Simulation summary

- Cd4 Ga2 Hg1 Se8 in I-4m2, temperature: 600, bands: hse06, carriers: electrons, doping: 19: phonons at Γ and the response to a field (r²SCAN+rVV10) static permittivity entered in the AMSET transport calculation 11.6, effective polar-mode energy Epo 18 meV
- Pt1 S2 in P-3m1, temperature: 600, bands: hse06, carriers: holes, doping: 19: phonons at Γ and the response to a field (r²SCAN+rVV10) static permittivity entered in the AMSET transport calculation 16.2, effective polar-mode energy Epo 40 meV
- Al1 Cd1 S1 Sb1 in Pmn2_1, temperature: 300, bands: hse06, carriers: holes, doping: 19: phonons at Γ and the response to a field (r²SCAN+rVV10) static permittivity entered in the AMSET transport calculation 10.8, effective polar-mode energy Epo 32 meV
- Al1 O3 Tl1 in P6_3/mmc, temperature: 300, bands: hse06, carriers: electrons, doping: 19: phonons at Γ and the response to a field (r²SCAN) static permittivity entered in the AMSET transport calculation 11.8, effective polar-mode energy Epo 68 meV
- Be1 Cu1 Ga1 Se3 in Cm: phonons at Γ and the response to a field (r²SCAN+rVV10) static permittivity entered in the AMSET transport calculation 9.9, effective polar-mode energy Epo 37 meV
- ordered Ga0.75Al0.25Se in P6_3mc: phonons at Γ and the response to a field (r²SCAN+rVV10) static permittivity entered in the AMSET transport calculation 8.6, effective polar-mode energy Epo 33 meV
- La1 Se2 Tl1 in Fd-3m, temperature: 600, bands: hse06, carriers: holes, doping: 19: phonons at Γ and the response to a field (r²SCAN+rVV10) static permittivity entered in the AMSET transport calculation 19.2, effective polar-mode energy Epo 20 meV
- O4 Sn1 Zr1 in P2/c, temperature: 900, bands: hse06, carriers: holes, doping: 19: phonons at Γ and the response to a field (r²SCAN) static permittivity entered in the AMSET transport calculation 18.2, effective polar-mode energy Epo 75 meV
- NaCu3TiSe4 in P-43m, temperature: 300, bands: hse06, carriers: electrons, doping: 19: phonons at Γ and the response to a field (r²SCAN) static permittivity entered in the AMSET transport calculation 7.2, effective polar-mode energy Epo 29 meV
- As1 Ge1 P1 Zn1 in I2_12_12_1: phonons at Γ and the response to a field (r²SCAN) static permittivity entered in the AMSET transport calculation 13.4, effective polar-mode energy Epo 39 meV
- Ba1 S3 Sn2 in P2_1/m: phonons at Γ and the response to a field (r²SCAN+rVV10) static permittivity entered in the AMSET transport calculation 20.7, effective polar-mode energy Epo 25 meV